Simulation summary

Mg3Ni2Pd in P4/mmm / DFT (r2SCAN) / log moment slope with log volume: 2.20 / hydrostatic bulk modulus: 98.2 GPa